With r²SCAN+rVV10, we obtain for sulvanite-type Cu3NbS4 a crystal density of 4.25 g/cm^3, a decomposition energy ΔEd (compound minus competing phases) of -28 meV/atom and an atomisation energy per atom of 4.62 eV per atom.
With r²SCAN, we obtain for ordered Rb0.5Na0.5Cu3S2 (P-3m1) a crystal density of 3.74 g/cm^3, a decomposition energy ΔEd (compound minus competing phases) of 30 meV/atom and an atomisation energy per atom of 3.63 eV per atom.
Calculations on LiMnPO4·6H2O (R3) with r²SCAN+U+rVV10 yield a crystal density of 2.17 g/cm^3 and a decomposition energy ΔEd (compound minus competing phases) of 30 meV/atom.
Calculations on LuNpN2 (R-3m) with r²SCAN yield a crystal density of 12.85 g/cm^3 and an atomisation energy per atom of 6.35 eV per atom.